DFT results

formula; symmetry; functional; result
TiVW intermetallic; P4/nmm; MACE-MPA-0 (machine-learned potential); conventional cell volume (6 atoms) 93.62 Å³
gallium nitride GaN; P63/mmc; DFT (LDA); "conventional cell volume (Z = 2) 58.47 Å³; volume per atom 14.62 Å³"
scandium iron phosphide ScFe2P2; I4/mmm; DFT (r2SCAN); "conventional cell volume (Z = 2) 126.2 Å³; volume per atom 12.62 Å³"
Al2Cu intermetallic; I4/mmm; DFT (r2SCAN); "conventional cell volume 85.04 Å³; number of atoms in the cell 6"